Al₂Ca₂Hf₂O₉ (space group Pbcn) by r²SCAN + SOC => valence-band spin splitting 0.00 meV, coefficient α of the SOC-induced valence-band spin splitting 0.00 eV Å, conduction-electron spin splitting 0.00 meV, spin-splitting coefficient α for conduction electrons 0.00 eV Å
Bi₂La₄N₂P (space group C2/m) by r²SCAN+rVV10 => L* (CIELAB colour) 62, a* value -2, CIELAB b* -5, CIELAB chroma C* 5
Co₃Ti₄V (space group Pmmm) by r²SCAN => σ_abs/V for a small spherical nanoparticle in water at λ = 400–700 nm 8.8 μm²/μm³, σ_abs/V for a small spherical nanoparticle in water at λ = 700–1350 nm 4.7 μm²/μm³
Ba₃Br₂O₆Se₂ (space group C2/c) by r²SCAN => formation energy -2.18 eV per atom